First-principles data

C40 TiSi2 (P6222), at 4.5 GPa
functional: PBEsol+DMFT
Sommerfeld coefficient γ: 3.150 mJ/(mol K²)
experimental value: TiSi2 (face-centred orthorhombic, Fddd) at ambient pressure: Sommerfeld coefficient = 3.36 mJ/(mol K²) (single crystal, low-temperature heat capacity)

ZnNi2Si2 (I4/mmm)
functional: PBEsol+DMFT
Sommerfeld coefficient γ: 6.395 mJ/(mol K²)

Ti4ZnInO2 (P-6m2), +2.4% biaxial strain in the (10-10) plane
functional: PBEsol+DMFT
Sommerfeld coefficient γ: 22.200 mJ/(mol K²)

SnTiSSe3 (Pm)
functional: PBEsol+DMFT
Sommerfeld coefficient γ: 3.132 mJ/(mol K²)

Co3Ni (R-3m)
functional: PBEsol+DMFT
Sommerfeld coefficient γ: 55.44 mJ/(mol K²)

TiPt2Se6 (P-3m1), at 8 GPa
functional: PBEsol+DMFT
Sommerfeld coefficient γ: 7.407 mJ/(mol K²)

PdNi4Ag (F-43m), on the lattice of PdCu4Ag
functional: PBEsol+DMFT
Sommerfeld coefficient γ: 213.30 mJ/(mol K²)

NbO (Pm-3m), -0.5% uniaxial strain along [111]
functional: PBEsol+DMFT
Sommerfeld coefficient γ: 2.560 mJ/(mol K²)
experimental value: unstrained NbO (ordered defect NaCl, Pm-3m): Sommerfeld coefficient = 2.48 mJ/(mol K²)

TaNbAsP (Pmm2), -3% biaxial strain in the (001) plane
functional: PBEsol+DMFT
Sommerfeld coefficient γ: 1.220 mJ/(mol K²)

Cr2TaNbC4 (R3m), R3m order with 20% unlike pairs
functional: PBEsol+DMFT
Sommerfeld coefficient γ: 38.488 mJ/(mol K²)

Co4Ga3Ge (P4/mmm)
functional: PBEsol+DMFT
Sommerfeld coefficient γ: 32.336 mJ/(mol K²)

TiCrN (P4/nmm)
functional: PBEsol+DMFT
Sommerfeld coefficient γ: 5.394 mJ/(mol K²)

ZrTiSn2Se2 (P4mm), at 4 GPa
functional: PBEsol+DMFT
Sommerfeld coefficient γ: 6.396 mJ/(mol K²)

Co3NiAg2Al15 (Cm)
functional: PBEsol+DMFT
Sommerfeld coefficient γ: 37.53 mJ/(mol K²)

LaNi2GeN(1 0 0) slab (Cmcm), 3.7 Å film
functional: PBEsol+DMFT
Sommerfeld coefficient γ: 11.395 mJ/(mol K²)

MnAlB (C2/m)
functional: PBEsol+DMFT
Sommerfeld coefficient γ: 3.252 mJ/(mol K²)

Y2Ni2Al (Immm)
functional: PBEsol+DMFT
Sommerfeld coefficient γ: 8.705 mJ/(mol K²)

NiTa2S6 (P42/mnm)
functional: PBEsol+DMFT
Sommerfeld coefficient γ: 6.723 mJ/(mol K²)

Ca2RuGaN (P4/mmm)
functional: PBEsol+DMFT
Sommerfeld coefficient γ: 4.170 mJ/(mol K²)

Cr2CO (Cmcm)
functional: PBEsol+DMFT
Sommerfeld coefficient γ: 26.856 mJ/(mol K²)

SrVB4 (P6/mmm)
functional: PBEsol+DMFT
Sommerfeld coefficient γ: 5.910 mJ/(mol K²)

rutile VO2 (P4_2/mnm)
functional: PBEsol+DMFT
Sommerfeld coefficient γ: 21.099 mJ/(mol K²)

Mg2Ni (C2/m)
functional: PBEsol+DMFT
Sommerfeld coefficient γ: 3.792 mJ/(mol K²)

PdCuBiO (P4/nmm)
functional: PBEsol+DMFT
Sommerfeld coefficient γ: 6.076 mJ/(mol K²)